We ran DFT (PBE) on SnSi<sub>5</sub>Ge<sub>6</sub> (#156) and found that its cell volume (12 atoms) is 280.3 Å³ and its volume per atom is 23.35 Å³.

When CuAl<sub>3</sub>As<sub>2</sub>Se<sub>2</sub> (#115) is calculated with MACE-MPA-0 (machine-learned potential), the unit cell volume is 182.5 Å³, the number of atoms in the cell is 8 and the volume per atom is 22.82 Å³.

When TaZn<sub>3</sub> (#221) is calculated with DFT (PBEsol), the cell volume is 57.97 Å³ and the number of formula units Z is 1.

When AgV<sub>3</sub>O<sub>8</sub> (#11) is calculated with HSE06 hybrid DFT, the cell volume V is 313.2 Å³ and the number of formula units Z is 2.

We ran MACE-MPA-0 (machine-learned potential) on LaZn<sub>2</sub>Si<sub>2</sub>N (#123) and found that its unit cell volume (6 atoms) is 98.36 Å³.

When V<sub>3</sub>Ga<sub>2</sub>C (#213) is calculated with r2SCAN meta-GGA, the conventional cell volume is 288.0 Å³ and the number of formula units Z is 4.

We ran DFT (PBEsol) on CdHg<sub>3</sub>Te<sub>4</sub> (#121) and found that its conventional cell volume is 550.5 Å³ and its number of formula units Z is 2.

When CoPt<sub>3</sub>Si<sub>8</sub> (#65) is calculated with DFT (PBEsol), the volume of the conventional unit cell is 359.8 Å³ and the number of formula units Z is 2.

We ran vdW-DF3-opt2 on Pb<sub>3</sub>CdSe<sub>4</sub> (#166) and found that its unit cell volume (hexagonal axes, 24 atoms) is 660.2 Å³.

When Ru3GeSi2 (P4/mmm) is calculated with r2SCAN meta-GGA, the conventional cell volume (6 atoms) is 76.71 Å³.

We ran DFT (PBEsol) on wurtzite GaN (P63mc) and found that its unit cell volume (Z = 2) is 45.43 Å³.

We ran r2SCAN meta-GGA on Sr<sub>3</sub>Ga<sub>2</sub>O<sub>6</sub> (#36) and found that its unit cell volume is 660.4 Å³, its number of formula units Z is 4 and its volume per atom is 15.01 Å³.